Formula & Space group & Functional & Result \\
\hline
orthorhombic Pd3Sn & Pmmn & MS-B86bl & unit cell volume 126.9 Å³; number of atoms in the cell 8 \\
SrMg2P2 & P-3m1 & r2SCANh & unit cell volume 116.0 Å³; number of formula units Z 1; volume per atom 23.19 Å³ \\
tetragonal Ho5Ni2Bi & I4/mcm & DFT (r2SCAN) & unit cell volume (32 atoms) 775.4 Å³; volume per atom 24.23 Å³ \\
Hf5Au & C2/m & DFT (r2SCAN) & unit cell volume 255.0 Å³; number of formula units Z 2 \\
cubic W6AlSi & Pm-3 & hybrid DFT (HSE06) & unit cell volume (Z = 1) 119.9 Å³; volume per atom 14.99 Å³ \\
Fe6PtNi & P-6m2 & DFT (PBEsol) & unit cell volume (8 atoms) 86.39 Å³; volume per atom 10.80 Å³ \\
Y5Si4 & P21/c & DFT (r2SCAN) & unit cell volume 846.7 Å³; number of formula units Z 4; volume per atom 23.52 Å³ \\
orthorhombic HfGaAl & Imma & HISS & unit cell volume 200.7 Å³; number of formula units Z 4 \\
Nb2CAs MAX phase & P63/mmc & DFT (r2SCAN) & unit cell volume (8 atoms) 115.0 Å³ \\
GaAlSb2 & P3m1 & DFT (PBEsol) & unit cell volume 115.8 Å³; number of formula units Z 1 \\
monoclinic Ni3In2Sb2 & C2/m & PET-OMAD-S (machine-learned potential) & unit cell volume (14 atoms) 246.1 Å³ \\
tetragonal YNiB4 & I4/mmm & DFT (r2SCAN) & unit cell volume 480.0 Å³; number of atoms in the cell 48 \\
TlAgI2 & P4/mmm & DFT (PBEsol) & unit cell volume (4 atoms) 120.9 Å³ \\
Tl2Cu2GeTe4 & Fmm2 & DFT (r2SCAN) & unit cell volume (36 atoms) 1015 Å³ \\
cubic Ni2TiSn & Fm-3m & DFT (PBEsol) & unit cell volume 220.3 Å³; number of atoms in the cell 16; volume per atom 13.77 Å³ \\
rhombohedral Ga2O3 & R-3 & AM05 & unit cell volume (hexagonal axes) 306.4 Å³; number of atoms in the cell 30; volume per atom 10.21 Å³ \\